Al5InPAs5 (space group P3m1, trigonal) by r²SCAN => unit-cell volume 279.8 Å³, number of atoms in the cell 12, volume per atom 23.32 Å³
WV2Ru5 (space group Fmm2) by GGA-PBEsol => unit-cell volume 436.3 Å³, number of atoms in the cell 32, volume per atom 13.63 Å³
SrZrSb (space group I4/mmm) by HSE => unit-cell volume 356.3 Å³, number of formula units Z 4
Bi3La4Sr2O4Te (space group P4/mmm, tetragonal) by r²SCAN => unit-cell volume (Z = 1) 376.3 Å³, volume per atom 26.88 Å³
BiBa2SbO5 (space group P2_1, monoclinic) by vdW-DF3-opt1 => unit-cell volume (Z = 2) 323.1 Å³, volume per atom 17.95 Å³
SnFe3 (space group P6_3/mmc, hexagonal) by HSE (remark: doubtful) => unit-cell volume 118.6 Å³, number of atoms in the cell 8, volume per atom 14.82 Å³
Ag4SrAs2 (space group R-3m, rhombohedral) by GGA-PBE => unit-cell volume (hexagonal axes, Z = 3) 450.4 Å³
MoNbZr (space group Imma, orthorhombic) by r²SCAN => unit-cell volume (12 atoms) 230.1 Å³
Pd5Se8 (space group F-43m, cubic) by r2SCAN+rVV10 => unit-cell volume (Z = 4) 1131 Å³
NaBeP (space group P-6m2) by r²SCAN => unit-cell volume (Z = 1) 52.00 Å³, volume per atom 17.33 Å³
Cu2MnAl-type GaCoTi2 by r²SCAN => unit-cell volume (16 atoms) 232.6 Å³
InSc3N2 (space group P6_3/mmc, hexagonal) by r²SCAN => unit-cell volume 181.7 Å³, number of formula units Z 2
TiHf6Sb2 (space group P-62m, hexagonal) by r²SCAN => unit-cell volume 194.3 Å³, number of atoms in the cell 9, volume per atom 21.59 Å³
Gd2AsO2 (space group I4/mmm) by GGA-PBEsol => unit-cell volume (Z = 2) 181.9 Å³
BiP6 (space group C2/m) by GGA-PBEsol => unit-cell volume (Z = 2) 257.3 Å³, volume per atom 18.38 Å³
PtSnS2Te2 (space group P2/m, monoclinic) by HSE06+D3(BJ) => unit-cell volume (Z = 1) 142.7 Å³